DFT results

AM05 run on cubic GaGeLa₂ in Fm3̄m, no. 225 finished: cell volume = 415.5 Å³, number of atoms in the cell = 16, volume per atom = 25.97 Å³
GAM run on tetragonal RuS₂ in P4₂/mnm, no. 136 finished: cell volume (6 atoms) = 106.0 Å³
HSE06 run on Nb2RhAl3 in P63/mmc finished: cell volume (Z = 2) = 183.4 Å³, volume per atom = 15.28 Å³
optB88-vdW run on orthorhombic Au₃BaIn₃ in Pmmn, no. 59 finished: cell volume = 354.5 Å³, number of formula units Z = 2
PBEsol run on orthorhombic PS₂Sc₄ in Cmcm, no. 63 finished: cell volume (Z = 4) = 505.0 Å³
PET-OMat-S (machine-learned potential) run on cubic CdPdRhSc in F4̄3m, no. 216 finished: cell volume = 274.6 Å³, number of formula units Z = 4, volume per atom = 17.16 Å³
r²SCAN run on monoclinic BiScSe₃ in P2₁/m, no. 11 finished: cell volume (Z = 2) = 283.5 Å³
BEEF-vdW run on tetragonal AlPd₂Pt in I4/mcm, no. 140 finished: cell volume = 243.4 Å³, number of formula units Z = 4
r2SCAN+rVV10 run on monoclinic Cl₂HgIn₂ in P2₁/m, no. 11 finished: cell volume (10 atoms) = 280.3 Å³
PET-OMat-S+D3(BJ) (machine-learned potential) run on rhombohedral AsIMgZn in R3̄m, no. 166 finished: cell volume (hexagonal axes, Z = 6) = 577.3 Å³
r2SCAN+rVV10 run on C20H18F4N2NiO6 in P-1 finished: cell volume = 500.8 Å³, number of atoms in the cell = 51, volume per atom = 9.820 Å³
PBEsol run on orthorhombic InPdSr in Pnma, no. 62 finished: cell volume = 289.7 Å³, number of atoms in the cell = 12